When Cu6Zn (R-3) is calculated with r²SCAN, the energy above the ground-state hull is 3 meV/atom, the E_coh is 3.59 eV/atom, the Fermi-level density of states is 0.29 per eV per atom, the γ_band is 4.83 mJ/(mol K²) and the crystal density is 9.05 g/cm^3.
We ran r²SCAN on Ge2HfZn2 (Cmcm) and found that its energy above the ground-state hull is 27 meV/atom, its E_coh is 3.67 eV/atom, its Fermi-level density of states is 0.26 per eV per atom, its γ_band is 3.10 mJ/(mol K²), its crystal density is 9.25 g/cm^3 and its ΔEf with SOC is -0.260 eV/atom.
We ran r²SCAN on AlGa3Sc6 (P21/m) and found that its energy above the ground-state hull is 87 meV/atom, its E_coh is 4.13 eV/atom, its Fermi-level density of states is 0.62 per eV per atom, its γ_band is 14.6 mJ/(mol K²) and its crystal density is 4.21 g/cm^3.
When AgBr6Cs2Tl (Fm-3m) is calculated with r2SCAN+rVV10, the energy above the ground-state hull is 0.0 meV/atom, the E_coh is 2.82 eV/atom, the Fermi-level density of states is 0.16 per eV per atom, the γ_band is 3.7 mJ/(mol K²), the crystal density is 5.21 g/cm^3 and the ΔEf with SOC is -1.209 eV/atom.
When Rh5Si2Y (Immm) is calculated with r²SCAN, the energy above the ground-state hull is 63 meV/atom, the E_coh is 5.91 eV/atom, the Fermi-level density of states is 0.56 per eV per atom, the γ_band is 10.64 mJ/(mol K²) and the crystal density is 8.82 g/cm^3.
We ran r²SCAN on CoLaZn (P-62m) and found that its energy above the ground-state hull is 166 meV/atom, its E_coh is 3.44 eV/atom, its Fermi-level density of states is 0.66 per eV per atom, its γ_band is 4.65 mJ/(mol K²) and its crystal density is 7.23 g/cm^3.
When Sb3TeSe3 (I-43m) is calculated with r2SCAN+rVV10, the energy above the ground-state hull is 90 meV/atom, the E_coh is 2.86 eV/atom, the Fermi-level density of states is 0.31 per eV per atom, the γ_band is 5.11 mJ/(mol K²), the crystal density is 5.93 g/cm^3 and the ΔEf with SOC is -0.145 eV/atom.
When Ba2Cu3GaSn4 (P-4m2) is calculated with r²SCAN, the energy above the ground-state hull is 65 meV/atom, the E_coh is 3.56 eV/atom, the Fermi-level density of states is 0.38 per eV per atom, the γ_band is 9.0 mJ/(mol K²), the crystal density is 6.96 g/cm^3 and the ΔEf with SOC is -0.395 eV/atom.